Calculated properties

At the r2SCAN level, Sc12TiAl3 (P4/mmm) shows a field gradient Vzz (Ti) of -1.76 ×10²¹ V/m², a field gradient's asymmetry (Ti) of 0.00, a quadrupole coupling size (Ti) of 10.5 MHz and a highest NQR line (Ti) of 2.25 MHz.
At the HSE06 level, the (100) face of AlTl<sub>2</sub>F<sub>5</sub> (Cmcm) (a half layer of Tl termination above F, from the bulk band edges) shows a surface ionization energy of 6.64 eV.
According to r2SCAN, BiAlOsO6 (P312) has a nearest neighbours (Al–O) of 1.90 Å, a nearest neighbours (Os–O) of 1.92 Å and a nearest neighbours (Bi–O) of 2.36 Å.
According to r2SCAN, InMgSrRb (F-43m) has a calculated band gap of 0.00 eV.
According to r2SCAN, AlTa<sub>4</sub>C<sub>2</sub>As (P-6m2) has an interband ε2 (0.5 eV) of 20, an interband ε2 (0.75 eV) of 40, an interband ε2 (1 eV) of 34, an interband ε2 (1.25 eV) of 28, an interband ε2 (1.5 eV) of 26 and an interband ε2 (2 eV) of 20.
At the r2SCAN level, AlInMgF<sub>6</sub> (P312) (remark: without LO-TO splitting) shows a top optical phonon of 576 cm-1.
According to HSE06, B on C's site next to a vacancy of C in C (Fd-3m) (remark: B_C–v_C(-3) may not be converged) has a transition level above valence band (-2/-3) of 5.12 eV and a transition level below conduction band (-2/-3) of 0.18 eV.
According to HSE06, Ge<sub>0.25</sub>Te<sub>0.495</sub>Se<sub>0.255</sub> glass (remark: a learned potential made the glass) has a calculated gap without tail states of 1.505 eV.
At the r2SCAN level, CdNa<sub>2</sub>GeO<sub>4</sub> (I-4) shows an energy of formation of -1.76 eV/atom.
At the PBEsol level, SnGa<sub>3</sub>Cu<sub>2</sub> (Cmmm) shows a calculated band gap of 0.00 eV.
At the HSE12s level, wolframite-type ScTaO4 (P2/c) shows a lowest optical phonon at the zone centre (negative if imaginary) of 123.2 cm⁻¹.
At the r2SCAN with HSE06 band edges level, a largely disordered LaZr/Al<sub>2</sub>O<sub>3</sub> gate stack, interfacial oxygen 4.5 nm⁻² (remark: a learned potential made the glass; doubtful) shows a hole barrier of 5.18 eV.
At the r2SCAN+rVV10 level, the (001) face of SnAg<sub>2</sub>SrSe<sub>2</sub>S<sub>2</sub> (C2) (a half layer of Sr termination above Se, Ag and SnS, from the bulk band edges) shows a surface electron affinity of 3.24 eV.
At the r2SCAN level, Ca2MgPt4Sb3 (P-4m2) shows a states at the Fermi level of 0.41 per eV per atom.
At the r2SCAN+U level, MnZnGeO<sub>4</sub> (Pnma) shows a density of 5.19 g/cm³ and an energy above competing phases of 23 meV/atom.
According to EAM (force field), the (010) face of NiPt<sub>3</sub>Co<sub>4</sub> (Immm) (5.6 Å thick layer) has a surface energy of 2.48 J/m2.
According to r2SCAN, a neutral Mn vacancy in MnNiP (P-62m) (Mn-rich) has a unrelaxed formation energy of 1.03 eV and a change of net moment of 2.9 μB.
According to HSE06, CeRbON (R3m) has a calculated least direct gap of 3.21 eV, a calculated band gap with spin-orbit coupling of 3.06 eV and a calculated least direct gap with spin-orbit coupling of 3.06 eV.
At the rVV10 level, urea phase IV (CH<sub>4</sub>N<sub>2</sub>O) (remark: doubtful) shows a lowest optical phonon at the zone centre (negative if imaginary) of 107.8 cm⁻¹.
According to EAM (force field), Ni<sub>3</sub>Pt<sub>5</sub>Fe<sub>2</sub> (P4/mmm) has a volume of 12.7 Å³/atom.
At the r2SCAN level, InHf<sub>4</sub>C<sub>2</sub>S (P-6m2) shows an interband ε2 (0.5 eV) of 42, an interband ε2 (0.75 eV) of 35, an interband ε2 (1 eV) of 32, an interband ε2 (1.25 eV) of 28, an interband ε2 (1.5 eV) of 21 and an interband ε2 (2 eV) of 16.
At the r2SCAN with HSE06 band edges level, Ge on As's site in wurtzite AlAs (P63mc) (in the growth that favours it most) shows a formation energy with Fermi level at valence band top (charge 0) of 1.29 eV and a formation energy with Fermi level at valence band top (charge -1) of 1.51 eV.
According to r2SCAN, AuPd<sub>4</sub>W (Pmmm) has a wavelength (dip in reflectance) of 460 nm and a reflectance (dip in reflectance) of 61 %.
At the r2SCAN level, VFe6Si5 (Immm) shows a states at the Fermi level of 0.14 per eV per atom.
According to r2SCAN+rVV10, Fm-3m Pt(100) on P4/nmm WO3(001) (remark: this method failed a lab check: work of separation) has a work of separation of 0.709 J/m².
At the r2SCAN level, B2 AuMg (Pm-3m) (+1.5% biaxial strain in the (001) plane) shows a lowest optical phonon at the zone centre (negative if imaginary) of 193.8 cm⁻¹.
According to r2SCAN, Zn<sub>2</sub>GeSiN<sub>4</sub> (I-42m) (600 K) has a lattice thermal conductivity within one 100 nm grain (a) of 13 W/(m K), a lattice thermal conductivity within one 100 nm grain (b) of 13 W/(m K) and a lattice thermal conductivity within one 100 nm grain (c) of 9.4 W/(m K).
At the LDA level, TiSe (P-6m2) (fixed TiS cell) shows a lowest optical phonon at the zone centre (negative if imaginary) of 370.9 cm⁻¹.
At the PET-MAD-S 1.6 (machine-learned potential) level, Mo<sub>2</sub>W (P-1) (+1.5% equibiaxial strain in (010)) shows a lowest optical phonon at the zone centre (negative if imaginary) of 98.65 cm⁻¹.
At the r2SCAN+rVV10 level, ErSCl (Pmmn) shows a bulk modulus of 32 GPa.
At the r2SCAN level, V<sub>3</sub>BiBa<sub>2</sub>O<sub>11</sub> (P2<sub>1</sub>/c) shows a bulk over shear modulus of 2.27, a longitudinal sound speed of 4.24 km/s, a transverse sound speed of 2.23 km/s, a mean sound speed of 2.50 km/s, a Debye temperature of 297 K and a minimum lattice thermal conductivity of 0.77 W/(m K).
At the BEEF-vdW level, RbYTe<sub>2</sub>O<sub>6</sub> (Pnma) shows an energy of formation of -1.94 eV/atom.